Calculated properties

We ran r2SCAN+rVV10 on MoW₃Te₂Se₂S₄ in P3m1 and found that its volume of the conventional unit cell is 244.8 Å³ and its number of atoms in the cell is 12.

We ran DFT-PBEsol on Al₄As₃N in P4̄3m and found that its volume of the conventional unit cell is 151.5 Å³ and its number of atoms in the cell is 8.

When LaRu2GeP in I4mm is calculated with MS-PBEl, the unit cell volume is 177.3 Å³ and the number of atoms in the cell is 10.

We ran SCAN+rVV10 on InP (indium phosphide) in P4₂/mnm and found that its conventional cell volume (8 atoms) is 213.6 Å³.

When In₂HgCu₂S₅ in Cm is calculated with PBEsol+D3, the cell volume V (Z = 2) is 425.1 Å³.

When PtZrHfP in P2₁/m is calculated with PW91, the volume of the conventional unit cell is 146.2 Å³ and the number of atoms in the cell is 8.

We ran r2SCAN+D3(BJ) on Ga₄TeSeS₂ in P1 and found that its volume of the unit cell (16 atoms) is 395.7 Å³.

When InGaPAs in Pmm2 is calculated with GFN1-xTB (tight binding), the cell volume is 197.5 Å³ and the number of formula units Z is 2.